Simulation summary

Q: What does r2SCAN give for rhombohedral Gd2Fe17 in R-3m, rhombohedral?
A: The magnetic moment is 28.9 μB per formula unit.

Q: What does r²SCAN+rVV10 give for Ac2O2(NO3)I in P4bm, tetragonal?
A: The magnetic moment is 0.00 μB per formula unit.

Q: What does r²SCAN+rVV10 give for Na2Ni3Ge5 in Ibam, orthorhombic?
A: The magnetic moment is 0.00 μB per formula unit.

Q: What does r2SCAN give for NbCu7 in Fm-3m, cubic?
A: The magnetic moment is 1.88 μB per formula unit.

Q: What does r2SCAN give for Zr3Al2 in P4_2/mnm, tetragonal (remark: the magnetic order is undecided)?
A: The magnetic moment is 0.27 μB per formula unit.

Q: What does r2SCAN give for ScNb5Cu3 in P4/nmm?
A: The magnetic moment is 0.00 μB per formula unit.

Q: What does r2SCAN give for ScNi2Pd4 in Pmma, orthorhombic (remark: the magnetic order is undecided)?
A: The magnetic moment is 1.57 μB per formula unit.

Task: estimate the r²SCAN+U+rVV10 result for K2Cu(SeO4)2·6H2O in P2_1/c, monoclinic (remark: the magnetic order is undecided).
Answer: magnetic moment 1.00 μB per formula unit

Task: estimate the r²SCAN+rVV10 result for Ac2BiO2 in Cmcm, orthorhombic.
Answer: magnetic moment 0.00 μB per formula unit

Q: What does HSE06 give for Cs2LiBiO3 in Pnma?
A: The magnetic moment is 0.00 μB per formula unit.

Task: estimate the HISS result for MgCoGa in I4mm, tetragonal (remark: other calculations of this phase find no net moment).
Answer: magnetic moment 1.59 μB per formula unit

Q: What does r2SCAN give for AlB2-type CrB2 in P6/mmm (remark: other calculations of this phase find no net moment)?
A: The magnetic moment is 2.01 μB per formula unit.

Task: estimate the r2SCAN result for Ba2SiSb6 in C2/m, monoclinic.
Answer: magnetic moment 0.00 μB per formula unit

Task: estimate the HSE06 result for ZnAu2SnSe4 in I-4, tetragonal.
Answer: magnetic moment 0.00 μB per formula unit

Task: estimate the r2SCAN result for RbZnInP2 in C2/m, monoclinic.
Answer: magnetic moment 0.00 μB per formula unit

Q: What does r²SCAN+rVV10 give for CaAu3Ni2 in P6/mmm, hexagonal (remark: another spin order may be lower)?
A: The magnetic moment is 0.51 μB per formula unit.

Q: What does r²SCAN+D3(BJ) give for FeGaI6 in Cm, monoclinic (remark: another spin order may be lower)?
A: The magnetic moment is 5.00 μB per formula unit.

Q: What does r2SCAN give for ZrTa4N5 in R-3m, rhombohedral?
A: The magnetic moment is 0.00 μB per formula unit.

Task: estimate the r²SCAN+rVV10 result for Tl2HgSnTe4 in I-42m, tetragonal.
Answer: magnetic moment 0.00 μB per formula unit

Q: What does r²SCAN+rVV10 give for Y2SnCl2 in R-3m?
A: The magnetic moment is 0.00 μB per formula unit.

Task: estimate the PBEsol result for NaLiFe2Sb2 in P4mm, tetragonal (remark: another spin order may be lower).
Answer: magnetic moment 4.60 μB per formula unit

Q: What does r2SCAN give for CeB3C3 in R3m (remark: another spin order may be lower)?
A: The magnetic moment is 0.78 μB per formula unit.

Q: What does r²SCAN+rVV10 give for Hg4Se3S in P-4m2?
A: The magnetic moment is 0.00 μB per formula unit.

Task: estimate the PBE result for B2 LuAu in Pm-3m.
Answer: magnetic moment 0.00 μB per formula unit

Task: estimate the r2SCAN result for MnRuGa2 in I4/mmm, tetragonal.
Answer: magnetic moment 0.00 μB per formula unit

Task: estimate the vdW-DF2 result for FeCo2Ni4Cu in Pmm2, orthorhombic (remark: another spin order may be lower).
Answer: magnetic moment 8.04 μB per formula unit

Task: estimate the rev-vdW-DF2 result for YZnC in Cmcm.
Answer: magnetic moment 0.00 μB per formula unit

Task: estimate the r2SCAN result for Sr3Ge4O7Se4 in Cm, monoclinic.
Answer: magnetic moment 0.00 μB per formula unit

Task: estimate the PBE result for NiIr in Fd-3m, cubic (remark: another spin order may be lower).
Answer: magnetic moment 0.95 μB per formula unit

Q: What does PBEsol give for manganese metagermanate in R3c, rhombohedral (remark: not the ground state)?
A: The magnetic moment is 5.00 μB per formula unit.

Q: What does r²SCAN+rVV10 give for MoAs23Te12Se24 in P1, triclinic (remark: the magnetic order is undecided)?
A: The magnetic moment is 3.0 μB per formula unit.

Q: What does r2SCAN give for Na2SrO2 in P-3m1, trigonal?
A: The magnetic moment is 0.00 μB per formula unit.